[DFT (r2SCAN)] Pd2Au3Sn8 (P2/m): Pd 4d partial density of states at the Fermi level per eV per Pd atom = 0.13, Au 5d partial density of states at the Fermi level per eV per Au atom = 0.062, Sn 5s partial density of states at the Fermi level per eV per Sn atom = 0.053, Sn 5p partial density of states at the Fermi level per eV per Sn atom = 0.45
[DFT (r2SCAN)] ScMo (Imma): Sc 3d partial density of states at the Fermi level per eV per Sc atom = 0.77, Mo 4d partial density of states at the Fermi level per eV per Mo atom = 0.87
[DFT (r2SCAN)] BiMgO3 (Pnma): Bi 6s partial density of states at the Fermi level per eV per Bi atom = 0.29, Bi 6p partial density of states at the Fermi level per eV per Bi atom = 0.032, O 2p partial density of states at the Fermi level per eV per O atom = 0.29
[DFT (r2SCAN)] ZrRhGa (P6₃/mmc): Zr 4d partial density of states at the Fermi level per eV per Zr atom = 0.90, Rh 4d partial density of states at the Fermi level per eV per Rh atom = 0.55, Ga 4s partial density of states at the Fermi level per eV per Ga atom = 0.051, Ga 4p partial density of states at the Fermi level per eV per Ga atom = 0.23
[DFT (r2SCAN)] Nb2V3Cr (R-3m): Nb 4d partial density of states at the Fermi level per eV per Nb atom = 0.33, V 3d partial density of states at the Fermi level per eV per V atom = 0.71, Cr 3d partial density of states at the Fermi level per eV per Cr atom = 0.28
[DFT (r2SCAN)] Sc₃PdSn₃ (C2/m): Sc 3d partial density of states at the Fermi level per eV per Sc atom = 0.70, Pd 4d partial density of states at the Fermi level per eV per Pd atom = 0.18, Sn 5s partial density of states at the Fermi level per eV per Sn atom = 0.011, Sn 5p partial density of states at the Fermi level per eV per Sn atom = 0.24
[DFT (r2SCAN)] U₂Ti (P6/mmm): U 6d partial density of states at the Fermi level per eV per U atom = 0.20, U 5f partial density of states at the Fermi level per eV per U atom = 1.49, Ti 3d partial density of states at the Fermi level per eV per Ti atom = 0.59
[DFT (r2SCAN)] Nb₄SnC₂P (P6̄m2): Nb 4d partial density of states at the Fermi level per eV per Nb atom = 0.67, Sn 5s partial density of states at the Fermi level per eV per Sn atom = 0.046, Sn 5p partial density of states at the Fermi level per eV per Sn atom = 0.24, C 2p partial density of states at the Fermi level per eV per C atom = 0.098, P 3p partial density of states at the Fermi level per eV per P atom = 0.097
[DFT (r2SCAN)] CaZrCu₂ (P4/mmm): Ca 3d partial density of states at the Fermi level per eV per Ca atom = 0.61, Zr 4d partial density of states at the Fermi level per eV per Zr atom = 1.12, Cu 3d partial density of states at the Fermi level per eV per Cu atom = 0.13
[DFT (r2SCAN)] Ca₃ZnIn₂ (Cmmm): Ca 3d partial density of states at the Fermi level per eV per Ca atom = 0.42, Zn 3d partial density of states at the Fermi level per eV per Zn atom = 0.005, In 5s partial density of states at the Fermi level per eV per In atom = 0.040, In 5p partial density of states at the Fermi level per eV per In atom = 0.56
[r2SCAN+rVV10] LaYBiTe (R3m): Te 5p partial density of states at the Fermi level per eV per Te atom = 0.063
[DFT (r2SCAN)] RhIr (C2/m): Rh 4d partial density of states at the Fermi level per eV per Rh atom = 1.36, Ir 5d partial density of states at the Fermi level per eV per Ir atom = 1.07
[DFT (r2SCAN)] Sr₃Pd₁₆O₃₂ (P1̄): Sr 4d partial density of states at the Fermi level per eV per Sr atom = 0.051, Pd 4d partial density of states at the Fermi level per eV per Pd atom = 0.42, O 2p partial density of states at the Fermi level per eV per O atom = 0.19
[DFT (r2SCAN)] Sr5Al2Si7 (C2/m): Sr 4d partial density of states at the Fermi level per eV per Sr atom = 0.39, Al 3p partial density of states at the Fermi level per eV per Al atom = 0.21, Si 3p partial density of states at the Fermi level per eV per Si atom = 0.21
[DFT (r2SCAN)] AgPd₂AuO₄ (P2/m): Ag 4d partial density of states at the Fermi level per eV per Ag atom = 0.034, Pd 4d partial density of states at the Fermi level per eV per Pd atom = 0.083, Au 5d partial density of states at the Fermi level per eV per Au atom = 0.11, O 2p partial density of states at the Fermi level per eV per O atom = 0.043
[DFT (r2SCAN)] Sc₂FeAl (P4/mmm): Sc 3d partial density of states at the Fermi level per eV per Sc atom = 0.54, Fe 3d partial density of states at the Fermi level per eV per Fe atom = 1.42, Al 3p partial density of states at the Fermi level per eV per Al atom = 0.26
[DFT (r2SCAN)] La₂RuZn (P2₁/m): La 5d partial density of states at the Fermi level per eV per La atom = 0.90, La 4f partial density of states at the Fermi level per eV per La atom = 0.083, Ru 4d partial density of states at the Fermi level per eV per Ru atom = 0.39, Zn 3d partial density of states at the Fermi level per eV per Zn atom = 0.010
[DFT (r2SCAN)] Y₂Au₄Zn₃ (Cmce): Y 4d partial density of states at the Fermi level per eV per Y atom = 1.02, Au 5d partial density of states at the Fermi level per eV per Au atom = 0.075, Zn 3d partial density of states at the Fermi level per eV per Zn atom = 0.010
[r2SCAN+U] SrCa7Mn5Ti3O23 (P1): Sr 4d partial density of states at the Fermi level per eV per Sr atom = 0.002, Ca 3d partial density of states at the Fermi level per eV per Ca atom = 0.002, Mn 3d partial density of states at the Fermi level per eV per Mn atom = 0.19, Ti 3d partial density of states at the Fermi level per eV per Ti atom = 0.006, O 2p partial density of states at the Fermi level per eV per O atom = 0.027
[DFT (r2SCAN)] Ni₆InAs (P4/mmm): Ni 3d partial density of states at the Fermi level per eV per Ni atom = 0.71, In 5s partial density of states at the Fermi level per eV per In atom = 0.049, In 5p partial density of states at the Fermi level per eV per In atom = 0.048, As 4s partial density of states at the Fermi level per eV per As atom = 0.002, As 4p partial density of states at the Fermi level per eV per As atom = 0.13
[DFT (r2SCAN)] Pt₉In₂Sn (P4/mmm): Pt 5d partial density of states at the Fermi level per eV per Pt atom = 0.76, In 5s partial density of states at the Fermi level per eV per In atom = 0.14, In 5p partial density of states at the Fermi level per eV per In atom = 0.088, Sn 5s partial density of states at the Fermi level per eV per Sn atom = 0.041, Sn 5p partial density of states at the Fermi level per eV per Sn atom = 0.10
[DFT (r2SCAN)] Ga₂Al₂Sn (I4/mmm): Ga 4s partial density of states at the Fermi level per eV per Ga atom = 0.043, Ga 4p partial density of states at the Fermi level per eV per Ga atom = 0.23, Al 3p partial density of states at the Fermi level per eV per Al atom = 0.15, Sn 5s partial density of states at the Fermi level per eV per Sn atom = 0.061, Sn 5p partial density of states at the Fermi level per eV per Sn atom = 0.35
[DFT (r2SCAN)] V₂CrAl (P4/mmm): V 3d partial density of states at the Fermi level per eV per V atom = 0.66, Cr 3d partial density of states at the Fermi level per eV per Cr atom = 0.23, Al 3p partial density of states at the Fermi level per eV per Al atom = 0.040
[DFT (r2SCAN)] LaTc₂Si₂B (P4/mmm): La 5d partial density of states at the Fermi level per eV per La atom = 0.28, La 4f partial density of states at the Fermi level per eV per La atom = 0.034, Tc 4d partial density of states at the Fermi level per eV per Tc atom = 0.61, Si 3p partial density of states at the Fermi level per eV per Si atom = 0.093, B 2p partial density of states at the Fermi level per eV per B atom = 0.010